1. AsGe3RbS5 (C2): r2SCAN+rVV10 total magnetic moment per formula unit 0.00 μB
2. P4PdPt (P21/c): DFT (r2SCAN) total magnetic moment per formula unit 0.00 μB
3. Fe2Ni9Si (P4/mmm): DFT (r2SCAN) (remark: another spin order may be lower) total magnetic moment per formula unit 11.41 μB
4. BaNi2O8P2 (R-3): r2SCAN+U total magnetic moment per formula unit 0.00 μB
5. SSe2Tl6 (C2/m): HSE06+D3 total magnetic moment per formula unit 0.00 μB
6. AgI (P-3m1): r2SCAN+rVV10 total magnetic moment per formula unit 0.00 μB
7. MnNiSi (P-62m): DFT (r2SCAN) total magnetic moment per formula unit 3.3 μB
8. La3Ge6N11 (P4bm): DFT (r2SCAN) total magnetic moment per formula unit 0.00 μB
9. Cu4ScTi (P4/mmm): DFT (r2SCAN) (remark: the magnetic order is undecided) total magnetic moment per formula unit 0.00 μB
10. GdO3Ti (Pnma): r2SCAN+rVV10 total magnetic moment per formula unit 6.0 μB
11. Li3AgCr2O8 (P-1): DFT (r2SCAN) total magnetic moment per formula unit 0.00 μB
12. Zr2Rh2N (P-3m1): DFT (r2SCAN) total magnetic moment per formula unit 0.00 μB